First-principles data

With LDA, we obtain for ZrTi2S2Se4 in P3m1 a unit-cell volume of 184.3 Å³ and a number of atoms in the cell of 9. Calculations on Mg₇In₂ in P3̄1m with r2SCAN yield a unit-cell volume (9 atoms) of 204.7 Å³. With SevenNet-l3i5 (machine-learned potential), we obtain for Au3NiCu4Sn4 in Amm2 a unit-cell volume of 431.5 Å³ and a number of atoms in the cell of 24. Calculations on TlAlCl₂F₄ in C2/m with r2SCAN yield a unit-cell volume of 256.8 Å³ and a number of formula units Z of 2. With PBEsol, we obtain for FeB (iron monoboride) in P6̄m2 a unit-cell volume of 15.89 Å³ and a number of atoms in the cell of 2. With LDA, we obtain for spinel tin(IV) nitride in Fd3̄m a unit-cell volume (Z = 8) of 722.4 Å³. Calculations on ε-dititanium nitride with PET-OMAD-S (machine-learned potential) yield a unit-cell volume of 72.11 Å³, a number of atoms in the cell of 6 and a volume per atom of 12.02 Å³. Calculations on SrMg4Se5 in R-3m with r2SCAN yield a unit-cell volume (hexagonal axes) of 671.7 Å³ and a number of formula units Z of 3. With PBEsol, we obtain for KCrCl₃ in Pm3̄m a unit-cell volume (Z = 1) of 115.7 Å³ and a volume per atom of 23.14 Å³. Calculations on Mg₄SbBr₅ in I4₁/amd with r2SCAN+rVV10 yield a unit-cell volume (Z = 4) of 1057 Å³ and a volume per atom of 26.43 Å³. Calculations on Sc₂Zr₃Zn₂ in R3m with PBEsol yield a unit-cell volume (hexagonal axes, Z = 3) of 420.4 Å³ and a volume per atom of 20.02 Å³. With r2SCAN, we obtain for Zr₃TiZn₂ in Cmmm a unit-cell volume of 230.5 Å³ and a number of atoms in the cell of 12. Calculations on Fe₂OsSi in F4̄3m with r2SCAN yield a unit-cell volume of 194.4 Å³ and a number of atoms in the cell of 16. Calculations on CrRuBr6 in C2/m with rev-vdW-DF2 yield a unit-cell volume of 411.4 Å³ and a number of formula units Z of 2. Calculations on Cd₂P₃ in C2/m with PBEsol yield a unit-cell volume (Z = 4) of 412.5 Å³ and a volume per atom of 20.62 Å³. With r2SCAN, we obtain for ErFe₆Ga₆ in Immm a unit-cell volume of 366.6 Å³ and a number of formula units Z of 2.